## Cs2MgPbCl6 (Fm-3m)
DFT (r2SCAN) results
cell volume V (Z = 4): 1226 Å³

## MgTe (Fm-3m)
PET-OMat-S+D3(BJ) (machine-learned potential) results
cell volume V (Z = 4): 203.3 Å³

## Y2Si3 (Fdd2)
DFT (r2SCAN) results
cell volume V (40 atoms): 776.2 Å³
volume per atom: 19.41 Å³

## Y2CuAl (P4/mmm)
DFT (PBEsol) results
cell volume V (Z = 1): 85.79 Å³